With r2SCAN+D4, we obtain for hexagonal Ge2Sb2Te5 (P-3m1) a volume of the conventional unit cell (Z = 1) of 276.5 Å³ and a volume per atom of 30.72 Å³.
With PBEsol, we obtain for RbLi2AsCl6 (R-3, rhombohedral) a volume of the conventional unit cell (hexagonal axes, 30 atoms) of 804.1 Å³.
Calculations on rubidium fluoride (P63/mmc, hexagonal) with r2SCAN yield a volume of the conventional unit cell of 178.2 Å³ and a number of formula units Z of 4.
Calculations on hcp rhenium (P63/mmc, hexagonal) with PBE yield a volume of the conventional unit cell (2 atoms) of 29.90 Å³ and a volume per atom of 14.95 Å³.
With r2SCAN, we obtain for palladium aluminum oxide (PdAl31O48) (R3, rhombohedral) a volume of the conventional unit cell (hexagonal axes) of 2062 Å³ and a number of formula units Z of 3.
Calculations on Sc4TaPN4 (Immm, orthorhombic) with r2SCAN yield a volume of the conventional unit cell (Z = 2) of 248.9 Å³.
Calculations on Li4Ta3NbO12 (R3) with PBE yield a volume of the conventional unit cell (hexagonal axes, 60 atoms) of 650.6 Å³.
Calculations on CaMgAl4 (F-43m) with PBEsol yield a volume of the conventional unit cell of 475.4 Å³ and a number of formula units Z of 4.